With r²SCAN+rVV10, we obtain for the ZnF₂(110)/Ga(010) interface (remark: this method failed a lab check: a work of adhesion's change between two substrates) a work of separation of 0.66 J/m², a work of adhesion (at most twice the metal's surface energy) of 0.66 J/m² and a contact angle of 120 degrees.

With r²SCAN+rVV10, we obtain for ZrSi(010) (Cmcm) grown on SrS(100) (Fm3̄m) (remark: this method failed a lab check: work of separation) a work of separation of 0.573 J/m².